First-principles data

With PBEsol, we obtain for Cr2Pd (P4/nmm) (at 2 GPa) a softest optical mode frequency at q = 0 (negative if unstable) of 91.86 1/cm.
With PBEsol, we obtain for YScSe3 (P21/m, no. 11) a hole effective mass (harmonic mean over directions) of 0.423 m₀, a Hill-averaged shear modulus G_H of 22.41 GPa, a polycrystalline Young's modulus (Hill) of 55.56 GPa, a polycrystalline Poisson's ratio ν (Hill average) of 0.240 and a longitudinal sound speed in the polycrystalline material of 3.693 km s⁻¹.
With Boltzmann equation in r2SCAN, we obtain for Pt3CaO6 (C2/m, no. 12) a proportion of κ_L due to wave-like phonon tunnelling at 300 K (Boltzmann equation, r2SCAN) of 0.85 %, a r2SCAN Boltzmann-transport lattice thermal conductivity anisotropy (highest/lowest direction) at 300 K of 4.53, a smallest principal value of the lattice thermal conductivity tensor at 300 K from the Boltzmann transport equation with r²SCAN of 5.97 W/mK, an average relative linewidth ⟨Γ/ω⟩ at 300 K from the r2SCAN phonon Boltzmann equation of 0.84 % and a Tr(κ_L)/3 at 300 K from DFT (r2SCAN) and the Boltzmann transport equation of 18.37 W/mK.
With r2SCAN, we obtain for SrGaSn (P63/mmc) a CIE L* of 79, a color coordinate a* of -1, a yellowness (b*) of 0.00 and a chroma in the CIE L*a*b* colour space of 1.